DFT results

With DFT (PBE), we obtain for NbW2B4 (Immm) a formation energy of -0.52 eV/atom.
Calculations on GaInO3 (R3c) (constrained to the ScInO3 lattice) with DFT (PBEsol) (remark: doubtful) yield a static dielectric constant of 22.1.
With r²SCAN+rVV10, we obtain for Y(CN2)I (P2_1/m) a formation energy of -1.09 eV/atom.
Calculations on La2ThBe3Si3 (I4_1md) with r²SCAN+rVV10 yield a density of 5.76 g/cm³, an energy above competing phases of 45 meV/atom, a cohesive energy of 5.15 eV/atom and a states at Fermi level of 0.35 per eV per atom.